First-principles data

## BS$_3$Y in P2$_1$/c, #14
r2SCAN results
rms displacement at 298 K (S, a): 0.098 Å
rms displacement at 298 K (S, b): 0.096 Å
rms displacement at 298 K (S, c): 0.095 Å

## O$_4$VZn$_2$ in Imma, #74
r2SCAN+U results
lowest optical vibration: 87 cm⁻¹

## Pt (100)/monoclinic Ga$_2$O$_3$ (100) interface, fit 2
r2SCAN+rVV10 results
shortest distance across: 2.30 Å
interface dipole: 0.908 eV

## orthorhombic Na3SrEu2Sb2As in Amm2
HSE06 results
theoretical band gap: 1.15 eV

## CdHgS$_2$ in R3m, #160, electrons as charge carriers
r2SCAN + SOC results
remark: The undoped crystal's own electrons and holes change the coefficient by 10 μV/K or more up to 10¹⁸ per cm³ at 900 K, and the second set's often at heavier doping and lower temperature too. Those values hang on the gap, and on giving electrons and holes the same relaxation time. r2SCAN usually makes a gap too narrow. HSE06 gives these bands a gap of 1.11 eV
Seebeck coefficient at 300 K (doping 1e+18 per cm³): -174 μV/K
Seebeck coefficient at 300 K (doping 1e+19 per cm³): -58 μV/K

## Cr$_2$N in P2$_1$/c, #14
r2SCAN results
theoretical band gap: 0.00 eV
measured: Cr2N (P-31m): band gap 0 eV (metallic, no gap)

## Hg2Mg3S4Se in I-4m2
PBEsol results
hole mass (harmonic mean over directions): 0.389 m_e
shear modulus (Hill average): 16.28 GPa
Young's modulus (Hill average): 44.56 GPa
elastic constant C11: 86.83 GPa
elastic constant C12: 36.17 GPa

## YMnFeO5 in Pbam
HSE06 results
theoretical least direct gap: 3.10 eV

## C$_2$K$_2$MgO$_6$ in R$\bar{3}$m, #166
r2SCAN results
volume: 12.0 Å³ per atom

## Ga$_2$InRh$_5$Y$_2$ in P4/mbm, #127
r2SCAN results
interband ε2 (0.5 eV): 40
interband ε2 (0.75 eV): 24
interband ε2 (1 eV): 33
interband ε2 (1.25 eV): 29
interband ε2 (1.5 eV): 28
interband ε2 (2 eV): 19

## Ga$_8$Ir$_2$Mn in C2/m, #12
r2SCAN results
states at the Fermi level: 0.24 per eV per atom

## BrC$_2$N$_2$NiRb in I4/mmm, #139
r2SCAN shifted to the HSE06 gap results
refractive index at long wavelengths: 1.77
electronic permittivity: 3.15
refractive index at 589 nm: 1.83
birefringence at long wavelengths: 0.042
birefringence at 589 nm: 0.104
Abbe number: 18

## bromellite (BeO)
r2SCAN results
specific heat at 300 K: 1.03 J/(g K)

## In$_4$MgSn$_3$ in Immm, #71
r2SCAN results
states at the Fermi level per eV per atom of its element (In 5s): 0.12
states at the Fermi level per eV per atom of its element (In 5p): 0.27
states at the Fermi level per eV per atom of its element (Sn 5s): 0.064
states at the Fermi level per eV per atom of its element (Sn 5p): 0.44

## Re5CN in P-6m2, rich: N
r2SCAN results
surface energy of the lowest termination of the easiest face at the N-rich limit: 1.46 J/m²

## C$_{18}$H$_{14}$N$_4$O$_6$Zn in P$\bar{1}$, #2
r2SCAN+rVV10 shifted to the HSE06 gap results
refractive index at 589 nm (at 26° from a): 1.64
refractive index at 589 nm (at 25° from c): 2.14
refractive index at 589 nm (at 56° from b): 3.37